Sr$_2$MgWO$_6$ (I4/m)
functional: DFT-PBE
cell volume V: 254.9 Å³
number of formula units Z: 2
volume per atom: 12.75 Å³

B2 VRu (Pm$\bar{3}$m)
functional: DFT-HSE06
cell volume V: 26.20 Å³
number of atoms in the cell: 2